Computed values

Q: What does r2SCAN give for cubic Be₄P₆N₁₂S (I-43m)?
A: The conventional cell volume (Z = 2) is 475.2 Å³ and the volume per atom is 10.33 Å³.

Q: What does r2SCAN give for Ag3Al (Pmmn)?
A: The conventional cell volume (Z = 2) is 133.0 Å³ and the volume per atom is 16.63 Å³.

Q: What does HSE06 give for tetragonal Y₃Ag₂In (P4/mmm)?
A: The conventional cell volume (Z = 1) is 150.3 Å³.

Task: estimate the BEEF-vdW result for orthorhombic VNb₂WSe₈ (Pmm2).
Answer: conventional cell volume (Z = 1) 278.3 Å³

Q: What does r2SCAN give for trigonal CuZn₃O₃ (P3m1)?
A: The conventional cell volume (Z = 1) is 85.61 Å³ and the volume per atom is 12.23 Å³.

Task: estimate the PBEsol result for orthorhombic Ti₃CN₂ (Cmcm).
Answer: conventional cell volume 227.4 Å³, number of atoms in the cell 24 and volume per atom 9.477 Å³

Q: What does r2SCAN give for K2ScSbTe3S (Pm)?
A: The conventional cell volume (Z = 1) is 256.5 Å³.

Task: estimate the LDA result for tetragonal LiVPt₂ (P4/mmm).
Answer: conventional cell volume (Z = 1) 52.14 Å³

Q: What does MACE-MPA-0 (machine-learned potential) give for monoclinic La₂Ru₂Ga₂C (C2/m)?
A: The conventional cell volume (Z = 2) is 278.4 Å³.

Q: What does SevenNet-l3i5+D3(BJ) (machine-learned potential) give for rhombohedral Sc₃GaO₆ (R3)?
A: The conventional cell volume (hexagonal axes, 30 atoms) is 337.4 Å³.

Task: estimate the HSE06+D3(BJ) result for orthorhombic P₂O (Pnma).
Answer: conventional cell volume (Z = 4) 167.1 Å³ and volume per atom 13.93 Å³

Task: estimate the r2SCAN+U+rVV10 result for triclinic Cu₃O₂(O₂) (P-1).
Answer: conventional cell volume 67.69 Å³ and number of formula units Z 1

Task: estimate the HSE06 result for InGaSSe2 (Cc).
Answer: conventional cell volume 538.3 Å³, number of formula units Z 4 and volume per atom 26.92 Å³

Task: estimate the PBEsol result for monoclinic In₂AlPAs₂ (Cm).
Answer: conventional cell volume 303.6 Å³, number of atoms in the cell 12 and volume per atom 25.30 Å³

Q: What does PBE give for orthorhombic TbMoFe₁₁ (Imm2)?
A: The conventional cell volume (Z = 2) is 337.2 Å³.

Task: estimate the r2SCAN result for tetragonal Ni₄Zn₃Al (I4/mmm).
Answer: conventional cell volume (16 atoms) 185.8 Å³

Q: What does B3LYP give for tetragonal TbVO₄ (terbium orthovanadate) (I4₁/amd)?
A: The conventional cell volume is 330.0 Å³ and the number of atoms in the cell is 24.

Task: estimate the r2SCAN result for tetragonal LuCu₂Ge₂ (I4/mmm).
Answer: conventional cell volume (10 atoms) 161.7 Å³

Task: estimate the r2SCAN+rVV10 result for triclinic MoTe₄Br (P-1).
Answer: conventional cell volume (12 atoms) 367.9 Å³

Task: estimate the HSE06 result for tetragonal RuPt (P4/mmm).
Answer: conventional cell volume 28.31 Å³ and number of atoms in the cell 2

Q: What does r2SCAN give for triclinic EuBO₃ (europium(III) borate) (P-1)?
A: The conventional cell volume is 237.0 Å³ and the number of atoms in the cell is 20.

Task: estimate the PBEsol result for RaSrPd2O6 (P3m1).
Answer: conventional cell volume (Z = 1) 148.0 Å³

Q: What does r2SCAN give for Bi2MgO6 (P-31m)?
A: The conventional cell volume is 115.8 Å³, the number of atoms in the cell is 9 and the volume per atom is 12.87 Å³.

Task: estimate the r2SCAN result for tetragonal LuAsTe (P4/nmm).
Answer: conventional cell volume (6 atoms) 144.0 Å³

Task: estimate the r2SCAN result for cubic Pd₅O₈ (F-43m).
Answer: conventional cell volume 662.7 Å³ and number of atoms in the cell 52

Task: estimate the r2SCAN result for trigonal KInS₂ (P3m1).
Answer: conventional cell volume (Z = 1) 105.1 Å³ and volume per atom 26.29 Å³

Q: What does PET-OMAD-S (machine-learned potential) give for rhombohedral Al₇PAs₂Sb₄ (R3m)?
A: The conventional cell volume (hexagonal axes) is 1089 Å³ and the number of formula units Z is 3.

Q: What does MACE-MPA-0 (machine-learned potential) give for hexagonal Ba₆AgIn (P-6m2)?
A: The conventional cell volume (Z = 1) is 369.8 Å³.

Q: What does TPSS give for SnGe3Si6 (I-4m2)?
A: The conventional cell volume is 451.6 Å³ and the number of formula units Z is 2.

Q: What does r2SCAN give for tetragonal LiCuO (I4/mmm)?
A: The conventional cell volume (24 atoms) is 269.3 Å³ and the volume per atom is 11.22 Å³.

Task: estimate the r2SCAN+SOC result for monoclinic Cs₂AcLaSe₄ (P2/m).
Answer: conventional cell volume (8 atoms) 301.8 Å³ and volume per atom 37.73 Å³

Q: What does PET-OMat-S (machine-learned potential) give for trigonal CoNi₂Al₃ (P-3m1)?
A: The conventional cell volume is 71.49 Å³ and the number of atoms in the cell is 6.